Computed values

SnGe3S8 (space group P1) by PBEsol+D3(BJ) -> unit-cell volume 264.4 Å³, number of formula units Z 1
Rb$_4$SnPb$_3$Br$_{12}$ (space group I4/m, no. 87) by DFT (PBEsol) -> volume of the conventional unit cell 1505 Å³, number of atoms in the cell 40
MnSc2O4 (space group Cmcm) by r2SCAN+U -> cell volume (Z = 4) 314.7 Å³
MgPt3Si2 (space group C2/m) by r2SCAN meta-GGA -> unit cell volume (Z = 6) 577.1 Å³